Simulation summary

Within SOGGA, Ba₂Ca₂SbBiS (I4mm) is found to have an E_form of -1.34 eV atom⁻¹.

Within HSE06 hybrid DFT, CuRh(SO4)2 (C2/m) is found to have an E_form of -1.14 eV atom⁻¹.

Within r2SCAN+rVV10, Tl₃Cr₂USe₆ (C2/m) is found to have an E_form of -0.87 eV atom⁻¹.

Within HSE06 hybrid DFT, L12 Ag₃Mg is found to have an E_form of -0.14 eV atom⁻¹.

BaCuCmS3 (Cmcm) was studied in r2SCAN meta-GGA, where its E_form equals -1.92 eV atom⁻¹.

C₈H₈AgF₃N₄O₃S (P1̄) was studied in r2SCAN+rVV10, where its E_form equals -0.48 eV atom⁻¹.

Within r2SCAN+rVV10, Tl₃AsSe₄ (Pnma) is found to have an E_form of -0.33 eV atom⁻¹.

SrSeS (Cmcm) was studied in DFT (PBEsol) (remark: doubtful: it includes the strain energy of another functional's geometry), where its E_form equals -1.31 eV atom⁻¹.

Mg₂PtCu (P4/mmm) was studied in HSE06 hybrid DFT, where its E_form equals -0.56 eV atom⁻¹.

TiAs₂S₆ (R3) was studied in r2SCAN+D3(BJ)-ATM, where its E_form equals -0.51 eV atom⁻¹.

Within r2SCAN meta-GGA, Sc₃Zr (P6̄m2) is found to have an E_form of 0.01 eV atom⁻¹.

Within r2SCAN+U, ZnNiPt₂O₆ (Cmmm) is found to have an E_form of -1.00 eV atom⁻¹.